Simulation summary

## MgAg5 (P-62m, #189)
DFT (r2SCAN) results
conventional cell volume (6 atoms): 104.5 Å³
volume per atom: 17.41 Å³

## rock-salt CaSe (Fm-3m)
DFT (r2SCAN) results
unit-cell volume (8 atoms): 209.6 Å³